First-principles data

Y4Mg5Ag (C2/m, #12) | DFT (r2SCAN) | real relative permittivity (n² − k²) at 633 nm: -4.5 | imaginary part of the dielectric function at 633 nm: 15
Y3Rh2Zn9 (Immm) | DFT (r2SCAN) | Y 4d electron count per atom (filled states): 2.6 | EF-referenced center of mass of the occupied Y 4d partial DOS: -2.25 eV | Rh 4d electron count per atom (filled states): 8.7 | EF-referenced center of mass of the occupied Rh 4d partial DOS: -2.29 eV | Zn 3d electron count per atom (filled states): 10 | EF-referenced center of mass of the occupied Zn 3d partial DOS: -7.40 eV
perovskite CsCdF3 | DFT (r2SCAN) | Pugh's ratio B/G: 2.29 | longitudinal acoustic velocity: 4.29 km s⁻¹ | transverse elastic wave velocity vt: 2.26 km s⁻¹ | average sound velocity: 2.52 km s⁻¹ | characteristic Debye temperature Θ: 287 K | κ_min: 0.72 W/(m K) [measured: longitudinal speed of sound = 4.226 km/s (cubic perovskite, 298 K, Hill average of single-crystal elastic constants, ultrasonic pulse), Debye temperature = 284.2 K (perovskite (cubic), 298 K, from elastic constants, from room-temperature elastic constants, Hill average)]
CuInAl3GaS8 (R3m) | DFT (r2SCAN) | mean atomic volume: 19 Å³/atom
ordered Mg0.5Cd0.5SiP2 (I-4, #82) | DFT (r2SCAN) | shortest Si–P distance: 2.25 Å | shortest Mg–P distance: 2.54 Å | shortest Cd–P distance: 2.57 Å
LiGaSiO4 (Pna21, #33) | DFT (r2SCAN) | peak center of the strongest Raman line: 542 cm⁻¹ | % of total integrated Raman intensity in the dominant peak: 17 | scattering efficiency of the strongest Raman line: 22 ×10⁻⁹ per cm per sr | Raman efficiency (total): 120 ×10⁻⁹ per cm per sr | average electronic permittivity εel: 2.64
Mg2ZnSeS2 (Cmc21, #36), at 300 K | DFT (r2SCAN) | median free path ℓ of the phonons that carry heat: 130 nm | median vg of heat-carrying phonons: 2.5 km s⁻¹ | median phonon scattering time for heat-carrying modes: 50 ps
Ti10Si3B17 (Cmcm, #63) | DFT (PBEsol) | compression modulus: 237 GPa
La2Zn2Si (C2/m) | DFT (r2SCAN) | compression modulus: 51 GPa
Pm-3m SmRh(100) on C2/m Y2Si2O7(110) | r²SCAN+rVV10 (remark: this method failed a lab check: work of separation) | work of separation: 1.43 J/m2
Hf6ZrTi2 (P6/mmm) | DFT (r2SCAN) | plasma frequency ωp: 2.79 eV | rms Fermi velocity ⟨v_F²⟩^(1/2): 2.99 ×10⁵ m/s | product of resistivity and mean free path: 20.3 ×10⁻¹⁶ Ω m² | minimum unscreened plasma frequency: 2.51 eV | largest intraband plasma frequency: 2.92 eV | ρ0λ along the best axis: 18.4 ×10⁻¹⁶ Ω m²
Cs2POF5 (I4mm, #107) | DFT (r2SCAN) (remark: doubtful) | hole conductivity effective mass (directional harmonic mean): 3.606 m0